| Crystal | Symmetry | Case | Functional | Result |
|---|---|---|---|---|
| monoclinic intermetallic Ca₂AuIn₃ | Cm | - | DFT (PBEsol) | lowest optical phonon at the zone centre (negative if imaginary) 56.80 cm⁻¹; electron-phonon coupling constant λ 0.302; electrons' mean free path at 300 K 9.880 nm |
| hexagonal titanium zinc nitride Ti₃ZnN | P6₃/mmc | - | HSE06 hybrid DFT | lowest optical phonon at the zone centre (negative if imaginary) 144.2 cm⁻¹ |
| tetragonal Cd₅SeTe₄ | I-4 | - | Stillinger-Weber (force field) | lowest optical phonon at the zone centre (negative if imaginary) 73.22 cm⁻¹ |
| Cu2ZnBr4 | I-42m | - | vdW-DF-cx | lowest optical phonon at the zone centre (negative if imaginary) 29.92 cm⁻¹ |
| rhombohedral GePTe₃ | R-3 | - | rVV10 | lowest optical phonon at the zone centre (negative if imaginary) 36.20 cm⁻¹ |
| rhombohedral zinc aluminum selenide Zn₃Al₂Se₆ | R3 | - | MACE-MPA-0 (machine-learned potential) | lowest optical phonon at the zone centre (negative if imaginary) 58.27 cm⁻¹ |
| monoclinic W₃MoS₄O₄ | Pm | -2% axial strain in the [100] direction | r2SCAN+D3(BJ) | lowest optical phonon at the zone centre (negative if imaginary) 17.48 cm⁻¹ |
| GePb2Te3 | P-3m1 | at 4 GPa | DFT-LDA | lowest optical phonon at the zone centre (negative if imaginary) 40.91 cm⁻¹ |